DFT results

K2CaI2Br2 (Immm) was studied in r2SCAN+rVV10, where its distance to the convex hull equals 50 meV atom⁻¹, its cohesive energy of the solid equals 3.33 eV/atom, its crystal density equals 3.48 g/cc and its heat of formation with spin-orbit effects included equals -1.902 eV/atom. In2BrCl (Amm2) was studied in r2SCAN+rVV10, where its distance to the convex hull equals 11 meV atom⁻¹, its cohesive energy of the solid equals 2.89 eV/atom and its crystal density equals 4.82 g/cc. LaGaF (R-3m) was studied in DFT-r2SCAN, where its distance to the convex hull equals 40 meV atom⁻¹, its cohesive energy of the solid equals 4.94 eV/atom and its crystal density equals 6.13 g/cc. V2OF5 (P1) was studied in r2SCAN+U, where its distance to the convex hull equals 6 meV atom⁻¹ and its crystal density equals 3.54 g/cc. C4H6CaN6O8P2 (P21/c) was studied in r2SCAN+rVV10, where its distance to the convex hull equals 66 meV atom⁻¹, its cohesive energy of the solid equals 5.10 eV/atom and its crystal density equals 2.03 g/cc. Within DFT-r2SCAN, Ba9Nb2(N3)N9 (P-1) is found to have a distance to the convex hull of 61 meV atom⁻¹, a cohesive energy of the solid of 4.78 eV/atom and a crystal density of 5.46 g/cc. NaIn(SeO4)2 (C2/m) was studied in DFT-r2SCAN, where its distance to the convex hull equals 0.0 meV atom⁻¹, its cohesive energy of the solid equals 3.78 eV/atom and its crystal density equals 4.12 g/cc. SnAs4Se7 (P-3m1) was studied in r2SCAN+rVV10, where its distance to the convex hull equals 66 meV atom⁻¹, its cohesive energy of the solid equals 3.02 eV/atom, its crystal density equals 5.70 g/cc and its heat of formation with spin-orbit effects included equals -0.137 eV/atom. Na2BaBr4 (Cmcm) was studied in r2SCAN+rVV10, where its distance to the convex hull equals 35 meV atom⁻¹, its cohesive energy of the solid equals 3.58 eV/atom and its crystal density equals 3.96 g/cc. Within DFT-r2SCAN, Na2CuZnF6 (P21/c) is found to have a distance to the convex hull of 14 meV atom⁻¹, a cohesive energy of the solid of 3.81 eV/atom and a crystal density of 4.14 g/cc. C6H5AsN2S2 (P-1) was studied in r2SCAN+rVV10, where its distance to the convex hull equals 341 meV atom⁻¹, its cohesive energy of the solid equals 4.65 eV/atom and its crystal density equals 2.03 g/cc. Mg2AuInSe4 (I-42m) was studied in r2SCAN+rVV10, where its distance to the convex hull equals 84 meV atom⁻¹, its cohesive energy of the solid equals 3.49 eV/atom, its crystal density equals 5.29 g/cc and its heat of formation with spin-orbit effects included equals -0.874 eV/atom.